{"formula": "ilmenite-type CoMnO3", "xc": "r2SCAN+U", "shear modulus [GPa]": 86.4, "Young's modulus [GPa]": 226, "Poisson ratio": 0.31, "density [g/cm³]": 5.55, "hydrostatic bulk modulus [GPa]": 192, "universal anisotropy index": 0.27}
{"formula": "SmNi2B2C", "sg": "I4/mmm", "xc": "DFT-r2SCAN", "shear modulus [GPa]": 79, "Young's modulus [GPa]": 208}
{"formula": "Sr6Ge2ON", "sg": "Fm-3m", "xc": "r2SCAN+rVV10", "shear modulus [GPa]": 35.1, "Young's modulus [GPa]": 85.7, "Poisson ratio": 0.22, "density [g/cm³]": 4.47, "hydrostatic bulk modulus [GPa]": 51.3, "universal anisotropy index": 0.02}
{"formula": "SbSiTe3", "sg": "R-3", "xc": "r2SCAN+rVV10", "shear modulus [GPa]": 14, "Young's modulus [GPa]": 34.5}
{"formula": "HfTaOs4Al2", "sg": "P4/mmm", "xc": "DFT-r2SCAN", "shear modulus [GPa]": 122, "Young's modulus [GPa]": 317}
{"formula": "PdAu3Al", "sg": "C2/m", "xc": "DFT-r2SCAN", "shear modulus [GPa]": 32.6, "Young's modulus [GPa]": 91.0, "Poisson ratio": 0.40, "density [g/cm³]": 14.7, "hydrostatic bulk modulus [GPa]": 143, "universal anisotropy index": 0.74}
{"formula": "Pt3PbSn5", "sg": "Imm2", "xc": "DFT-r2SCAN", "shear modulus [GPa]": 26, "Young's modulus [GPa]": 71}
{"formula": "La2Ag2O2SeS", "sg": "P4mm", "xc": "DFT-r2SCAN", "shear modulus [GPa]": 37.0, "Young's modulus [GPa]": 95.7, "Poisson ratio": 0.29, "density [g/cm³]": 6.79, "hydrostatic bulk modulus [GPa]": 74.4, "universal anisotropy index": 0.37}
{"formula": "Ru2FeSn", "sg": "Fm-3m", "xc": "DFT-r2SCAN", "shear modulus [GPa]": 101, "Young's modulus [GPa]": 263}
{"formula": "Sc2PtSb", "sg": "Amm2", "xc": "DFT-r2SCAN", "shear modulus [GPa]": 48.0, "Young's modulus [GPa]": 124, "Poisson ratio": 0.30, "density [g/cm³]": 7.95, "hydrostatic bulk modulus [GPa]": 100, "universal anisotropy index": 0.54}
{"formula": "Ca2YMgTe4", "sg": "P2/m", "xc": "r2SCAN+rVV10", "shear modulus [GPa]": 28.2, "Young's modulus [GPa]": 70.9, "Poisson ratio": 0.26, "density [g/cm³]": 4.93, "hydrostatic bulk modulus [GPa]": 48.6, "universal anisotropy index": 1.0}
{"formula": "Na3BiO4", "sg": "P2/c", "xc": "DFT-r2SCAN", "shear modulus [GPa]": 45.1, "Young's modulus [GPa]": 111, "Poisson ratio": 0.23, "density [g/cm³]": 5.48, "hydrostatic bulk modulus [GPa]": 68.1, "universal anisotropy index": 0.27}